Computed values

## InK$_2$Cl$_4$F [P4/mmm]
r²SCAN+rVV10 results
distance to the next valence band: 0.07 eV

## ReIn$_6$O$_{12}$ [R-3]
r²SCAN and HSE06 results
strongest infrared line: 308 cm-1
strongest infrared line's intensity: 4142 km/mol
total infrared intensity: 18541 km/mol
highest polar longitudinal frequency: 707 cm-1

## SnY$_6$Te$_5$ [C2/m]
r²SCAN+rVV10 results
resistivity times mean free path along worst axis: 21.2 ×10⁻¹⁶ Ω m²

## Hf$_2$N(001) surface [Pnnm], 9.6 Å slab
SevenNet-0 (machine-learned potential) results
surface energy: 1.8 J/m2

## orthorhombic MgGeN2 [Pna21]
PBEsol results
hole mass (harmonic mean over directions): 0.594 m_e

## InCu$_2$Ho$_2$ [P4/mbm]
r²SCAN results
rms displacement along one axis at 298 K (Ho): 0.092 Å
rms displacement along one axis at 298 K (Cu): 0.101 Å
rms displacement along one axis at 298 K (In): 0.104 Å

## Co$_2$WTi$_3$ [P4/mmm]
r²SCAN results
field gradient Vzz (W): 20.4 ×10²¹ V/m²
field gradient's asymmetry (W): 0.00
field gradient Vzz (Co): -2.40 ×10²¹ V/m²
field gradient's asymmetry (Co): 0.00
quadrupole coupling size (Co): 24.4 MHz
highest NQR line (Co): 5.23 MHz

## Y3IrO6 [R-3], interstitial O, in the growth that favours it most
r²SCAN with HSE06 band edges results
remark: further charges may be stable
formation energy with Fermi level at valence band top (charge 0): 1.21 eV
formation energy with Fermi level at valence band top (charge -1): 2.31 eV
formation energy with Fermi level at valence band top (charge -2): 3.60 eV

## GdCuO3 [R-3c]
r²SCAN results
energy above hull: 44 meV/atom
cohesive energy: 5.49 eV/atom
density: 8.24 g/cm³

## Co$_3$LaSi$_2$ [Imma]
r²SCAN results
plasma frequency: 2.50 eV
rms Fermi velocity: 3.88 ×10⁵ m/s
resistivity times mean free path: 32.3 ×10⁻¹⁶ Ω m²
lowest plasma frequency: 2.10 eV
highest plasma frequency: 3.04 eV
resistivity times mean free path along best axis: 22.6 ×10⁻¹⁶ Ω m²

## Co$_2$SiO$_4$ [Imma]
r²SCAN+U and HSE06 results
electronic permittivity: 3.73
ionic permittivity: 5.12
refractive index: 1.93
birefringence: 0.033
reflectance below the gap: 0.101
electronic polarisability: 7.87 Å³ per formula unit
lab value: refractive index = 1.91 (beta (modified spinel), at 589 nm, least principal value)

## Cr$_2$Eu$_5$O$_{12}$ [C2/m]
r²SCAN results
states at the Fermi level per eV per atom of its element (Eu 5d): 0.025
states at the Fermi level per eV per atom of its element (Eu 4f): 0.42
states at the Fermi level per eV per atom of its element (Cr 3d): 0.75
states at the Fermi level per eV per atom of its element (O 2p): 0.10